Simulation summary

r2SCAN with spin–orbit coupling predicts that n-type conduction in PZO (R-3c) has a highest power factor over relaxation time (300 K) of 12 ×10¹⁰ W/(m K² s), a highest power factor over relaxation time (600 K) of 35 ×10¹⁰ W/(m K² s) and a highest power factor over relaxation time (900 K) of 57 ×10¹⁰ W/(m K² s).
r2SCAN with spin–orbit coupling gives n-type conduction in RhGaZn₃O₆ (R3m) (remark: The undoped crystal's own electrons and holes change the coefficient by 10 μV/K or more up to 10¹⁸ per cm³ at 900 K, and the second set's often at heavier doping and lower temperature too. Those values hang on the gap, and on giving electrons and holes the same relaxation time. r2SCAN usually makes a gap too narrow. HSE06 gives these bands a gap of 2.30 eV) a highest power factor over relaxation time (300 K) of 2.4 ×10¹⁰ W/(m K² s), a highest power factor over relaxation time (600 K) of 6.2 ×10¹⁰ W/(m K² s) and a highest power factor over relaxation time (900 K) of 10 ×10¹⁰ W/(m K² s).